DFT results

Eu3Rh8B6 in Fmmm, No. 69 by PBEsol, quasi-harmonic to first order, at constant pressure, with the electrons' part, if any => isobaric heat capacity Cp at room temperature (PBEsol) 369 J/(mol K)
NaInO2 in R-3m by PBEsol => entropy S at T = 298.15 K 88.16 J/(mol K)
Y2Ge2O7 in P41212, No. 92 by a learned potential, harmonic, at constant volume, on a structure that the potential relaxed and DFT didn't => harmonic phonon heat capacity at 298 K calculated with a machine-learned potential 201 J/(mol K)
Li10Sc3TeBr17 in I-4c2 by r2SCAN, harmonic => ZPVE (r²SCAN) 26.3 meV per atom, r2SCAN phonon entropy Sph(298 K) 1228 J/(mol K)